Computed values

r2SCAN predicts that ZnAg2Hf (space group No. 225) has a density of states within about 0.2 eV of the Fermi energy of 0.344 states/eV per atom, an average electron speed at the Fermi level of 6.523 10⁵ m/s, a direction-averaged Drude plasma frequency of 4.865 eV and a mean ρ_0 × λ over crystal directions of 14.40 10⁻¹⁶ Ω m².

LDA gives 1T-ZrTe2 (space group No. 164) a density of states within about 0.2 eV of the Fermi energy of 0.321 states/eV per atom and an average electron speed at the Fermi level of 4.416 10⁵ m/s.

LDA gives Mo2TaHf (space group No. 225) a density of states within about 0.2 eV of the Fermi energy of 1.087 states/eV per atom and an average electron speed at the Fermi level of 5.613 10⁵ m/s.

vdW-DF3-opt2 gives V2O3 (space group No. 71) a density of states within about 0.2 eV of the Fermi energy of 0.475 states/eV per atom.

optPBE-vdW predicts that Ta2N (space group P-31m) (+2.4% uniaxial strain along [1-100]) has a density of states within about 0.2 eV of the Fermi energy of 0.374 states/eV per atom, a strain energy of 7.819 meV/atom and an applied uniaxial stress (σ > 0 for tension) of 7.876 GPa.

PBEsol predicts that the (010) surface of Pd2In (space group Pnma) (10.4 Å film) has a density of states within about 0.2 eV of the Fermi energy of 0.421 states/eV per atom.

HSE06 gives La2Sc2In2O (space group I4/mmm) (remark: doubtful: the average over energy may be far from the value at the Fermi level itself, and can even change the other way) a density of states within about 0.2 eV of the Fermi energy of 0.203 states/eV per atom.

TPSS predicts that NbTaHfC3 (space group No. 156) (-1.2% biaxial strain in the (11-20) plane) has a density of states within about 0.2 eV of the Fermi energy of 0.278 states/eV per atom.